Calculated properties

| compound | symmetry | functional | result |
|---|---|---|---|
| ScAg7 | Fm-3m | DFT-r2SCAN | ωp 4.26 eV; Fermi velocity vF (rms) 6.51 ×10⁵ m/s; resistivity–mean free path product (ρλ) 18.4 ×10⁻¹⁶ Ω m² |
| LaAuN | P4/nmm | DFT-r2SCAN | ωp 3.96 eV; Fermi velocity vF (rms) 6.35 ×10⁵ m/s; resistivity–mean free path product (ρλ) 22.3 ×10⁻¹⁶ Ω m²; lowest Drude plasma frequency 3.87 eV; highest plasma frequency ωp in any direction 4.14 eV; product of bulk resistivity and mean free path (ρ0λ) along the optimal axis 17.1 ×10⁻¹⁶ Ω m² |
| Ac2Fe3CoSi4 | P-4m2 | DFT-r2SCAN | ωp 1.87 eV; Fermi velocity vF (rms) 2.14 ×10⁵ m/s; resistivity–mean free path product (ρλ) 32.6 ×10⁻¹⁶ Ω m²; lowest Drude plasma frequency 1.72 eV; highest plasma frequency ωp in any direction 2.12 eV; product of bulk resistivity and mean free path (ρ0λ) along the optimal axis 25.7 ×10⁻¹⁶ Ω m² |
| SrMgAu | P4/nmm | DFT-r2SCAN | ωp 4.80 eV; Fermi velocity vF (rms) 6.05 ×10⁵ m/s; resistivity–mean free path product (ρλ) 14.5 ×10⁻¹⁶ Ω m²; lowest Drude plasma frequency 3.47 eV; highest plasma frequency ωp in any direction 5.35 eV; product of bulk resistivity and mean free path (ρ0λ) along the optimal axis 11.9 ×10⁻¹⁶ Ω m² |
| Ca5Au6 | Immm | DFT-r2SCAN | ωp 4.20 eV; Fermi velocity vF (rms) 5.73 ×10⁵ m/s; resistivity–mean free path product (ρλ) 17.4 ×10⁻¹⁶ Ω m²; lowest Drude plasma frequency 3.91 eV; highest plasma frequency ωp in any direction 4.48 eV; product of bulk resistivity and mean free path (ρ0λ) along the optimal axis 16.3 ×10⁻¹⁶ Ω m² |
| PtCu6Zn | P4/mmm | DFT-r2SCAN | ωp 6.16 eV; Fermi velocity vF (rms) 7.92 ×10⁵ m/s; resistivity–mean free path product (ρλ) 10.9 ×10⁻¹⁶ Ω m²; lowest Drude plasma frequency 6.03 eV; highest plasma frequency ωp in any direction 6.42 eV; product of bulk resistivity and mean free path (ρ0λ) along the optimal axis 10.2 ×10⁻¹⁶ Ω m² |
| Ag4AsSe5 | I4 | DFT-r2SCAN | ωp 3.91 eV; Fermi velocity vF (rms) 4.79 ×10⁵ m/s; resistivity–mean free path product (ρλ) 16.4 ×10⁻¹⁶ Ω m²; lowest Drude plasma frequency 3.50 eV; highest plasma frequency ωp in any direction 4.63 eV; product of bulk resistivity and mean free path (ρ0λ) along the optimal axis 12.6 ×10⁻¹⁶ Ω m² |
| Rb2SrCu3F12 | C2/m | DFT-r2SCAN | ωp 1.16 eV; Fermi velocity vF (rms) 1.85 ×10⁵ m/s; resistivity–mean free path product (ρλ) 82.0 ×10⁻¹⁶ Ω m²; lowest Drude plasma frequency 0.03 eV; highest plasma frequency ωp in any direction 1.84 eV; product of bulk resistivity and mean free path (ρ0λ) along the optimal axis 38.7 ×10⁻¹⁶ Ω m² |
| Ca2Pd3AuSn4 | P-4m2 | DFT-r2SCAN | ωp 5.15 eV; Fermi velocity vF (rms) 7.36 ×10⁵ m/s; resistivity–mean free path product (ρλ) 14.1 ×10⁻¹⁶ Ω m²; lowest Drude plasma frequency 3.72 eV; highest plasma frequency ωp in any direction 5.73 eV; product of bulk resistivity and mean free path (ρ0λ) along the optimal axis 11.1 ×10⁻¹⁶ Ω m² |
| Sc4MgRu2Ga | R-3m | DFT-r2SCAN | ωp 2.92 eV; Fermi velocity vF (rms) 3.60 ×10⁵ m/s; resistivity–mean free path product (ρλ) 22.4 ×10⁻¹⁶ Ω m²; lowest Drude plasma frequency 2.73 eV; highest plasma frequency ωp in any direction 3.01 eV; product of bulk resistivity and mean free path (ρ0λ) along the optimal axis 21.2 ×10⁻¹⁶ Ω m² |
| Ti6PtAu | Pm-3 | DFT-r2SCAN | ωp 2.24 eV; Fermi velocity vF (rms) 2.05 ×10⁵ m/s; resistivity–mean free path product (ρλ) 21.8 ×10⁻¹⁶ Ω m² |
| SrMgAg4Al2 | R-3m | DFT-r2SCAN | ωp 6.07 eV; Fermi velocity vF (rms) 9.07 ×10⁵ m/s; resistivity–mean free path product (ρλ) 12.7 ×10⁻¹⁶ Ω m²; lowest Drude plasma frequency 4.62 eV; highest plasma frequency ωp in any direction 6.67 eV; product of bulk resistivity and mean free path (ρ0λ) along the optimal axis 10.8 ×10⁻¹⁶ Ω m² |
| SrSc2Ga4 | Immm | DFT-r2SCAN | ωp 2.94 eV; Fermi velocity vF (rms) 3.69 ×10⁵ m/s; resistivity–mean free path product (ρλ) 22.4 ×10⁻¹⁶ Ω m²; lowest Drude plasma frequency 1.96 eV; highest plasma frequency ωp in any direction 3.68 eV; product of bulk resistivity and mean free path (ρ0λ) along the optimal axis 14.5 ×10⁻¹⁶ Ω m² |
| La3AuIn3 | C2/m | DFT-r2SCAN | ωp 1.92 eV; Fermi velocity vF (rms) 2.58 ×10⁵ m/s; resistivity–mean free path product (ρλ) 37.9 ×10⁻¹⁶ Ω m²; lowest Drude plasma frequency 1.41 eV; highest plasma frequency ωp in any direction 2.45 eV; product of bulk resistivity and mean free path (ρ0λ) along the optimal axis 25.6 ×10⁻¹⁶ Ω m² |
| EuBiO2F | P2_1/m | DFT-r2SCAN | ωp 1.27 eV; Fermi velocity vF (rms) 0.96 ×10⁵ m/s; resistivity–mean free path product (ρλ) 65.8 ×10⁻¹⁶ Ω m²; lowest Drude plasma frequency 0.50 eV; highest plasma frequency ωp in any direction 2.06 eV; product of bulk resistivity and mean free path (ρ0λ) along the optimal axis 36.2 ×10⁻¹⁶ Ω m² |
| Ag2Zn | I4/mmm | DFT-r2SCAN | ωp 8.92 eV; Fermi velocity vF (rms) 13.2 ×10⁵ m/s; resistivity–mean free path product (ρλ) 8.58 ×10⁻¹⁶ Ω m²; lowest Drude plasma frequency 8.89 eV; highest plasma frequency ωp in any direction 8.98 eV; product of bulk resistivity and mean free path (ρ0λ) along the optimal axis 8.28 ×10⁻¹⁶ Ω m² |